Computed values

We ran HSE06 hybrid DFT on AgF₆LuRb₂ in Fm3̄m, no. 225 and found that its formation energy is -3.07 eV per atom.

When Cd3Te2S in Cc is calculated with r2SCAN with independent particles and HSE06's gap, at long wavelengths, the Δn(ω→0) in the IPA is 0.002 and the long-wavelength refractive index (IPA) is 2.58.

We ran r2SCAN+rVV10 on an orthorhombic BaPd (111)/columbite MgNb₂O₆ (100) junction (remark: this method failed a lab check: work of separation) and found that its work of separation is 1.70 J/m2.

We ran HSE06 hybrid DFT on Nb3I7Cl in P3m1 and found that its max abs(m) in Nb atomic spheres is 0.17 μB.